We ran r2SCAN on Eu3Ni13B2 in P6/mmm, #191 and found that its B 2p PDOS per atom integrated over occupied states is 2.6 and its barycentre of the filled part of the B 2p band referenced to the Fermi energy is -4.29 eV.
When RuCuP in Pmn2_1, #31 is calculated with r2SCAN, the Ru 4d PDOS per atom integrated over occupied states is 7.3, the barycentre of the filled part of the Ru 4d band referenced to the Fermi energy is -2.99 eV, the Cu 3d PDOS per atom integrated over occupied states is 9.7, the barycentre of the filled part of the Cu 3d band referenced to the Fermi energy is -3.26 eV, the P 3p PDOS per atom integrated over occupied states is 3.6 and the barycentre of the filled part of the P 3p band referenced to the Fermi energy is -5.37 eV.
When Cs3Pr2HoSe6 in C2/m, #12 is calculated with r²SCAN+rVV10, the Cs 5p PDOS per atom integrated over occupied states is 6.0, the centroid of the occupied Cs 5p PDOS (E_VBM = 0) is -8.14 eV, the Pr 5d PDOS per atom integrated over occupied states is 1.8, the Ho 5d PDOS per atom integrated over occupied states is 1.8, the Se 4p PDOS per atom integrated over occupied states is 4.9 and the centroid of the occupied Se 4p PDOS (E_VBM = 0) is -1.34 eV.
We ran r2SCAN on MgAu3In in P21/m and found that its Au 5d PDOS per atom integrated over occupied states is 9.7, its barycentre of the filled part of the Au 5d band referenced to the Fermi energy is -4.77 eV, its In 5s PDOS per atom integrated over occupied states is 1.3, its barycentre of the filled part of the In 5s band referenced to the Fermi energy is -5.87 eV, its In 5p PDOS per atom integrated over occupied states is 2.4 and its barycentre of the filled part of the In 5p band referenced to the Fermi energy is -3.47 eV.
We ran r²SCAN+U on La4FeO8 in Cmmm and found that its La 5d PDOS per atom integrated over occupied states is 1.1, its centroid of the occupied La 5d PDOS (E_VBM = 0) is -2.31 eV, its La 4f PDOS per atom integrated over occupied states is 0.2, its centroid of the occupied La 4f PDOS (E_VBM = 0) is -1.48 eV, its Fe 3d PDOS per atom integrated over occupied states is 5.6 and its centroid of the occupied Fe 3d PDOS (E_VBM = 0) is -5.23 eV.
We ran r2SCAN on Hf5CoSn3 in P6_3/mcm, #193 and found that its Hf 5d PDOS per atom integrated over occupied states is 3.2, its barycentre of the filled part of the Hf 5d band referenced to the Fermi energy is -2.04 eV, its Co 3d PDOS per atom integrated over occupied states is 7.8, its barycentre of the filled part of the Co 3d band referenced to the Fermi energy is -2.47 eV, its Sn 5s PDOS per atom integrated over occupied states is 1.3 and its barycentre of the filled part of the Sn 5s band referenced to the Fermi energy is -8.08 eV.
We ran r²SCAN+U on Cu2MnTi3(PO4)6 in P1, #1 and found that its P 3p PDOS per atom integrated over occupied states is 1.0, its barycentre of the filled part of the P 3p band referenced to the Fermi energy is -7.05 eV, its O 2p PDOS per atom integrated over occupied states is 5.0 and its barycentre of the filled part of the O 2p band referenced to the Fermi energy is -4.80 eV.
When Ti6Ni5Ga in P-1 is calculated with r2SCAN, the Ga 4p PDOS per atom integrated over occupied states is 2.8 and the barycentre of the filled part of the Ga 4p band referenced to the Fermi energy is -3.04 eV.
When C18H16AuCl2N2P in P-1, #2 is calculated with r²SCAN+rVV10, the C 2p PDOS per atom integrated over occupied states is 2.9, the centroid of the occupied C 2p PDOS (E_VBM = 0) is -5.33 eV, the P 3p PDOS per atom integrated over occupied states is 2.7, the centroid of the occupied P 3p PDOS (E_VBM = 0) is -4.92 eV, the Cl 3p PDOS per atom integrated over occupied states is 5.3 and the centroid of the occupied Cl 3p PDOS (E_VBM = 0) is -2.97 eV.
When TaPd2Ag in P4/mmm, #123 is calculated with r2SCAN, the Ta 5d PDOS per atom integrated over occupied states is 3.9, the barycentre of the filled part of the Ta 5d band referenced to the Fermi energy is -2.58 eV, the Pd 4d PDOS per atom integrated over occupied states is 9.3, the barycentre of the filled part of the Pd 4d band referenced to the Fermi energy is -3.28 eV, the Ag 4d PDOS per atom integrated over occupied states is 9.9 and the barycentre of the filled part of the Ag 4d band referenced to the Fermi energy is -4.44 eV.
When MgZr2Co2 in Immm, #71 is calculated with r2SCAN, the Zr 4d PDOS per atom integrated over occupied states is 3.3, the barycentre of the filled part of the Zr 4d band referenced to the Fermi energy is -2.05 eV, the Co 3d PDOS per atom integrated over occupied states is 7.9 and the barycentre of the filled part of the Co 3d band referenced to the Fermi energy is -2.13 eV.
When DyMn6Ge6 in P6/mmm, #191 is calculated with r2SCAN, the Dy 5d PDOS per atom integrated over occupied states is 2.5, the barycentre of the filled part of the Dy 5d band referenced to the Fermi energy is -3.15 eV, the Mn 3d PDOS per atom integrated over occupied states is 5.9, the barycentre of the filled part of the Mn 3d band referenced to the Fermi energy is -2.08 eV, the Ge 4s PDOS per atom integrated over occupied states is 1.4 and the barycentre of the filled part of the Ge 4s band referenced to the Fermi energy is -8.96 eV.
When LaRh3Sb2 in C2/m is calculated with r2SCAN, the Sb 5s PDOS per atom integrated over occupied states is 1.4, the barycentre of the filled part of the Sb 5s band referenced to the Fermi energy is -10.33 eV, the Sb 5p PDOS per atom integrated over occupied states is 3.2 and the barycentre of the filled part of the Sb 5p band referenced to the Fermi energy is -3.99 eV.
We ran r2SCAN on Ba2Cu2In in C2/c, #15 and found that its In 5p PDOS per atom integrated over occupied states is 3.1 and its barycentre of the filled part of the In 5p band referenced to the Fermi energy is -1.45 eV.
We ran r2SCAN on K2ThMo3O12 in C2/c, #15 and found that its K 3p PDOS per atom integrated over occupied states is 6.0, its centroid of the occupied K 3p PDOS (E_VBM = 0) is -10.32 eV, its Th 6d PDOS per atom integrated over occupied states is 1.3, its centroid of the occupied Th 6d PDOS (E_VBM = 0) is -3.16 eV, its Th 5f PDOS per atom integrated over occupied states is 0.6 and its centroid of the occupied Th 5f PDOS (E_VBM = 0) is -1.97 eV.
When LaPtAl4 in Cmcm, #63 is calculated with r2SCAN, the Al 3p PDOS per atom integrated over occupied states is 2.1 and the barycentre of the filled part of the Al 3p band referenced to the Fermi energy is -3.39 eV.